r2SCAN predicts that Mn3Ge5 in P-4n2 has a shear modulus G of 64 GPa.
r2SCAN gives Mo8NbTa2 in C2/m a shear modulus G of 109 GPa, an E of 286 GPa, a Poisson's ratio (μ) of 0.31, a ρ_calc of 11.4 g/cm^3, a K of 252 GPa and a Ranganathan–Ostoja-Starzewski anisotropy index of 0.30.
r2SCAN predicts that Ti3TeO8 in P1 has a shear modulus G of 13.8 GPa, an E of 26.9 GPa, a Poisson's ratio (μ) of -0.03, a ρ_calc of 3.04 g/cm^3, a K of 7.5 GPa and a Ranganathan–Ostoja-Starzewski anisotropy index of 1.8.
r²SCAN+U gives KFeF3 in Cmmm a shear modulus G of 25.6 GPa, an E of 69.3 GPa, a Poisson's ratio (μ) of 0.35, a ρ_calc of 3.61 g/cm^3, a K of 77.6 GPa and a Ranganathan–Ostoja-Starzewski anisotropy index of 1.3.
r2SCAN predicts that MnN2H4SO4 in Pccn has a shear modulus G of 23.5 GPa, an E of 58.5 GPa, a Poisson's ratio (μ) of 0.24, a ρ_calc of 2.67 g/cm^3, a K of 37.0 GPa and a Ranganathan–Ostoja-Starzewski anisotropy index of 0.31.
r²SCAN+rVV10 predicts that AgBiTe2 in R-3m has a shear modulus G of 21 GPa and an E of 57 GPa.
r2SCAN predicts that Sn2Ag2Sc2La in R-3m has a shear modulus G of 40.3 GPa, an E of 101 GPa, a Poisson's ratio (μ) of 0.25, a ρ_calc of 6.74 g/cm^3, a K of 67.2 GPa and a Ranganathan–Ostoja-Starzewski anisotropy index of 0.92.
r2SCAN predicts that AlFeSc in Imma has a shear modulus G of 66 GPa and an E of 161 GPa.
r2SCAN gives Ag2NiLa2 in C2/m a shear modulus G of 16.8 GPa, an E of 45.9 GPa, a Poisson's ratio (μ) of 0.37, a ρ_calc of 7.41 g/cm^3, a K of 58.8 GPa and a Ranganathan–Ostoja-Starzewski anisotropy index of 0.49.
r2SCAN predicts that YBO2Te in Cmc21 has a shear modulus G of 18.3 GPa, an E of 48.2 GPa, a Poisson's ratio (μ) of 0.32, a ρ_calc of 4.05 g/cm^3, a K of 39.5 GPa and a Ranganathan–Ostoja-Starzewski anisotropy index of 18.
r2SCAN gives BeNaAsO4 in I-4 a shear modulus G of 41.0 GPa, an E of 102 GPa, a Poisson's ratio (μ) of 0.24, a ρ_calc of 3.37 g/cm^3, a K of 64.3 GPa and a Ranganathan–Ostoja-Starzewski anisotropy index of 0.38.
r2SCAN predicts that AlRhCoHf in F-43m has a shear modulus G of 90.1 GPa, an E of 232 GPa, a Poisson's ratio (μ) of 0.29, a ρ_calc of 10.4 g/cm^3, a K of 183 GPa and a Ranganathan–Ostoja-Starzewski anisotropy index of 0.17.